Computed values

Formula, Symmetry, Method, Remark, Result, experiment
Zr₆NiSn₂H₁₀, "P6̄2c, #190", DFT (r2SCAN), -, formation energy relative to the convex hull 102 meV atom⁻¹; cohesive energy per atom 4.13 eV/atom; density of states at the Fermi energy 0.41 per eV per atom; bare electronic specific heat coefficient γ 18.2 mJ/(mol K²); density ρ 6.75 g/cm^3; E_form (SOC) -0.517 eV/atom, -
Ni₂AsSe₂, "P6₃/mmc, #194", r²SCAN+rVV10, -, formation energy relative to the convex hull 11 meV atom⁻¹; cohesive energy per atom 4.00 eV/atom; density of states at the Fermi energy 0.43 per eV per atom; bare electronic specific heat coefficient γ 5.10 mJ/(mol K²); density ρ 6.98 g/cm^3, -
SnGe₂N₄, "R3̄m, #166", "a learned potential, harmonic, on a structure that the potential relaxed and DFT didn't", -, MLIP ratio of the top to the bottom of the first phonon gap (1 if gapless) 1.13; zero-point energy from a machine-learned potential 83.8 meV atom⁻¹; MLIP vibrational entropy S_vib at 298 K 103.6 J/(mol K), -
CrB-type NbB, Cmcm, r²SCAN with the coupling to phonons, -, "Sommerfeld coefficient γ (r2SCAN, SOC-corrected where applicable) 1.35 mJ/(mol K²)", Sommerfeld coefficient = 1.55 mJ/(mol K²)
HfPd₆Pt₅, "Immm, #71", DFT (r2SCAN), -, formation energy relative to the convex hull 38 meV atom⁻¹; cohesive energy per atom 5.31 eV/atom; density of states at the Fermi energy 1.10 per eV per atom; bare electronic specific heat coefficient γ 31.0 mJ/(mol K²); density ρ 16.12 g/cm^3; E_form (SOC) -0.362 eV/atom, -
non-crystalline Ge₀.₁₅As₀.₂₇Te₀.₁₅Se₀.₄₃, -, r²SCAN+rVV10, a learned potential made the glass, phonon contribution to the entropy at room temperature 5.02 k_B per atom; zero-point vibrational energy 26.3 meV atom⁻¹, -
La2Rh4BiAs3, P-4m2, DFT (r2SCAN), -, formation energy relative to the convex hull 100 meV atom⁻¹; cohesive energy per atom 4.94 eV/atom; density of states at the Fermi energy 0.63 per eV per atom; bare electronic specific heat coefficient γ 14.9 mJ/(mol K²); density ρ 9.45 g/cm^3; E_form (SOC) -0.876 eV/atom, -
TiBiSe₂, "P6̄m2, #187", PBEsol+DMFT, -, Sommerfeld coefficient 12.660 mJ/(mol K²), -
AgBi₂RuO₆, "R3, #146", DFT (r2SCAN), -, isochoric molar heat capacity at 50 K 60 J/(mol K); isochoric molar heat capacity at 100 K 110 J/(mol K); isochoric molar heat capacity at 200 K 177 J/(mol K); isochoric molar heat capacity at 298 K 209 J/(mol K); isochoric molar heat capacity at 600 K 238 J/(mol K); isochoric molar heat capacity at 1000 K 245 J/(mol K), -
Co₂AuIn, "P4/mmm, #123", PBEsol+DMFT, -, Sommerfeld coefficient 82.76 mJ/(mol K²), -
Sc4SnC2Se, P-6m2, DFT (r2SCAN), -, formation energy relative to the convex hull 10 meV atom⁻¹; cohesive energy per atom 5.72 eV/atom; density of states at the Fermi energy 0.20 per eV per atom; bare electronic specific heat coefficient γ 3.76 mJ/(mol K²); density ρ 4.79 g/cm^3; E_form (SOC) -1.076 eV/atom, -
Rb₃BaAc₂O₆, "C2/m, #12", DFT (r2SCAN), -, formation energy relative to the convex hull 48 meV atom⁻¹; cohesive energy per atom 4.80 eV/atom; density of states at the Fermi energy 0.71 per eV per atom; bare electronic specific heat coefficient γ 20.0 mJ/(mol K²); density ρ 6.05 g/cm^3; E_form (SOC) -2.443 eV/atom, -